Simulation summary

With r²SCAN, we obtain for CaY2S3 in C2/m a volume of the conventional unit cell (Z = 4) of 517.2 Å³.

With r²SCAN, we obtain for Ni₆PdCo₂ in C2/m a volume of the conventional unit cell (Z = 2) of 200.0 Å³.

Calculations on wurtzite gallium monophosphide in P6₃mc with PET-MAD-S 1.6 (machine-learned potential) yield a volume of the conventional unit cell (Z = 2) of 80.95 Å³.

Calculations on Ga₃Ni₁₂Ir in P4/mmm with r²SCAN yield a volume of the conventional unit cell (16 atoms) of 179.4 Å³.

Calculations on Ag₂PtCl₆ (silver hexachloroplatinate(IV)) in R3̄ with r²SCAN+rVV10 yield a volume of the conventional unit cell (hexagonal axes, Z = 3) of 597.5 Å³.

With SOGGA, we obtain for AgCu2Sn2 in P-6m2 a volume of the conventional unit cell (Z = 1) of 93.49 Å³ and a volume per atom of 18.70 Å³.

Calculations on CoPrGe in P4/nmm with r²SCAN yield a volume of the conventional unit cell (6 atoms) of 123.2 Å³.

With PBE+U, we obtain for Cr₂KCs₂F₉ in P6₃/mmc a volume of the conventional unit cell of 520.0 Å³ and a number of atoms in the cell of 28.

With DFT-LDA, we obtain for MgPd₃ in I4/mmm a volume of the conventional unit cell of 116.3 Å³ and a number of formula units Z of 2.

Calculations on Ga₂Ta in Pnma with r²SCAN yield a volume of the conventional unit cell of 190.6 Å³ and a number of atoms in the cell of 12.

Calculations on CdMgO₂ in Pna2₁ with r²SCAN yield a volume of the conventional unit cell (16 atoms) of 221.6 Å³.

With HSE, we obtain for CuCsF₄ in I4/mcm a volume of the conventional unit cell (24 atoms) of 384.0 Å³.

With LAK, we obtain for K2In in P6/mmm a volume of the conventional unit cell of 125.2 Å³ and a number of atoms in the cell of 3.

With r²SCAN+D3(BJ)-ATM, we obtain for TaZrAlO₆ in P4₂nm a volume of the conventional unit cell of 199.0 Å³ and a number of formula units Z of 2.

With GGA-PBE, we obtain for PdRhMn₂ in Fm3̄m a volume of the conventional unit cell (16 atoms) of 232.3 Å³ and a volume per atom of 14.52 Å³.

Calculations on MgTaCo2 in P4/mmm with PET-OMat-S (machine-learned potential) yield a volume of the conventional unit cell of 57.52 Å³ and a number of formula units Z of 1.

Calculations on Hg₂PdK₂Cl₈ in C2/m with DFT-LDA (remark: doubtful: it relaxed to a cell whose proportions differ from the given one's by over 8%) yield a volume of the conventional unit cell (26 atoms) of 583.1 Å³.

With PET-OMAD-S (machine-learned potential), we obtain for Mo₃P (trimolybdenum phosphide) in I4̄2m a volume of the conventional unit cell of 455.9 Å³, a number of formula units Z of 8 and a volume per atom of 14.25 Å³.

With PET-OMat-S (machine-learned potential), we obtain for tetragonal germanium monoarsenide a volume of the conventional unit cell of 84.88 Å³ and a number of atoms in the cell of 4.

With r²SCAN, we obtain for CsTi6Ru8Os8Al8As2 in P4/mmm a volume of the conventional unit cell of 516.5 Å³ and a number of formula units Z of 1.

With DFT-LDA, we obtain for h-gallium monotelluride a volume of the conventional unit cell of 234.6 Å³ and a number of formula units Z of 4.

Calculations on PdAl2F5 in P4/mmm with GGA-PBEsol yield a volume of the conventional unit cell (8 atoms) of 135.0 Å³.

With PET-OMAD-S (machine-learned potential), we obtain for Pd₄SiGe₃ in I4mm a volume of the conventional unit cell of 240.4 Å³ and a number of formula units Z of 2.

Calculations on ZnNaSH in R3̄m with MS0 yield a volume of the conventional unit cell (hexagonal axes, 24 atoms) of 397.7 Å³.